crystal	space group	system	functional	remark	E_vac − EF [eV]	measured
(010)-oriented Pd2LaGe surface	#62	top layer Pd, then LaGe	r2SCAN	-	3.67	-
(116)-oriented Ir2LaSi surface	#141	-	r2SCAN	-	3.92	-
(110)-oriented CoNdC2 surface	#9	top layer a half layer of Nd, then Co	r2SCAN	-	2.30	-
(102)-oriented Sn2Te3 surface	#62	top layer Sn, then 2 Te	r2SCAN+rVV10	-	4.66	-
UNi2	P63/mmc	(10-12) surface	r2SCAN	-	3.01	-
Sc6Zn5Sn	Cmmm	(010) surface, 14.2 Å film	HSE06	-	3.82	-
hafnium nitride (HfN)	#166	(01-12) facet	r2SCAN	-	3.67	HfN (Fm-3m): work function = 3.7 eV
UFe2Si2	I4/mmm	(001) surface, ending in Si over 2 Fe	r2SCAN	-	4.74	-
(0001)-oriented MnHf5Sb3 surface	#193	-	r2SCAN	-	3.43	-
(121)-oriented orthorhombic molybdenum nickel boride surface	-	non-spin-polarized	PBEsol	-	4.63	-
(001)-oriented CuPSe surface	#62	film thickness 10.7 Å	r2SCAN+SOC	-	5.20	-
(001)-oriented Ta2YN4 surface	#63	top layer N, then Ta	r2SCAN	-	3.75	-
Bi4As3S	Pm	(100) surface, ending in 2 As over 2 Bi	r2SCAN+rVV10	-	5.35	-
(110)-oriented Zr3MgN surface	#221	-	r2SCAN	-	3.40	-
(100)-oriented Al4RuSc5 surface	#123	top layer Al (out of RuAl4), then 5 Sc	r2SCAN	-	3.67	-
UMn2	Fd-3m	(100) surface, ending in U over 2 Mn	r2SCAN	-	3.24	-
Zr2Co6B	Fm-3m	(100) surface, ending in half a plane of Co over 2 Zr	r2SCAN	-	3.98	-
(101)-oriented Ruddlesden-Popper MoSr2O4 surface	-	top layer O, then Sr	r2SCAN	-	2.63	-
(100)-oriented Zn6Au2Pd surface	#12	film thickness 8.3 Å	HSE06	doubtful	4.10	-
Ca6Ga2O	P21/c	(10-1) surface, ending in Ca over Ca and Ca	r2SCAN	-	2.46	-
(01-11)-oriented Nb6Mg3O11 surface	#164	top layer Nb4O5, then Mg	r2SCAN	-	3.12	-
(01-12)-oriented InBiO2 surface	#166	-	r2SCAN+rVV10	-	3.86	-
(100)-oriented Cr2Y2Si2C surface	#12	top layer a half layer of Y, then C	r2SCAN	-	3.01	-
V5MoFe2	I4/mmm	(001) surface, ending in VMoFe2 over 4 V	r2SCAN	-	3.42	-
(10-10)-oriented SnCdEu surface	#186	top layer 2 Eu, then CdSn	r2SCAN	-	2.30	-
LaRuSn3	Pm-3n	(110) surface	r2SCAN	-	3.67	-
(001)-oriented TiScN2 surface	#123	top layer TiN, then ScN	r2SCAN	-	2.91	-
NaRhPdSb	P4/nmm	(100) surface	PBEsol	-	3.45	-
YZnSn2	-	(100) film, about 9 Å thick, with In for the outermost Sn	SG4	-	3.96	-
(110)-oriented eta-Cu2Ti4O surface	-	top layer Ti3Cu2O, then Cu	r2SCAN	-	3.72	-
tantalum (Ta)	#229	(001) facet, film thickness 4.9 Å	WC	-	3.82	work function = 4.15 eV (single crystal, (001) face)
Zr5CdPb3	P63/mcm	(11-22) surface	r2SCAN	-	3.90	-